{"formula": "CuBi2F12", "sg": "P-1, #2", "xc": "HSE06 hybrid DFT", "theoretical band-gap energy [eV]": 2.83}
{"formula": "Bi3AgBa4O12", "sg": "Im-3m, #229", "xc": "HSE06 hybrid DFT", "theoretical band-gap energy [eV]": 0.00}
{"formula": "TlLiO2", "sg": "I4_1/amd, #141", "xc": "GW (G₀W₀@r2SCAN)", "theoretical band-gap energy [eV]": 1.29}
{"formula": "N3Br", "sg": "Cmc21", "case": "at 4 GPa", "xc": "HSE06+D3", "theoretical band-gap energy [eV]": 2.97}
{"formula": "SrYbPBr", "sg": "R3m", "xc": "r2SCAN+rVV10", "theoretical band-gap energy [eV]": 0.00}
{"formula": "TaCu2KSe4", "sg": "Ama2, #40", "xc": "r2SCAN meta-GGA", "theoretical band-gap energy [eV]": 1.89}
{"formula": "W7CoY16O48", "sg": "P1, #1", "xc": "r2SCAN meta-GGA", "theoretical band-gap energy [eV]": 0.53}
{"formula": "AlKTe2", "sg": "C2/c, #15", "xc": "HSE06 hybrid DFT", "theoretical band-gap energy [eV]": 2.84}